When Nb3O7Cl [Pnma, no. 62] is calculated with r2SCAN, the unit cell volume (Z = 4) is 656.9 Å³ and the volume per atom is 14.93 Å³.

We ran r2SCAN on Ba7Ca16BeBr48 [P31m, no. 157] and found that its unit cell volume (Z = 1) is 2642 Å³ and its volume per atom is 36.69 Å³.